Computed values

| Formula | Symmetry | Theory | Lowest optical phonon at the zone centre (negative if imaginary) [cm⁻¹] | Mean linear thermal expansion coefficient at 300 K [10⁻⁶/K] | Mean Grüneisen parameter at 300 K | Heat capacity at constant pressure at 300 K [J/(mol K)] | Entropy at 298.15 K [J/(mol K)] |
|---|---|---|---|---|---|---|---|
| RuAl (ruthenium aluminide) | P213, #198 | PET-OMAD-S (machine-learned potential) | 109.5 | 8.589 | 1.845 | 45.08 | 51.80 |
| MoPt2-type VPt2 | - | DFT-PBEsol | 110.6 | 7.789 | 2.321 | 73.47 | 102.84 |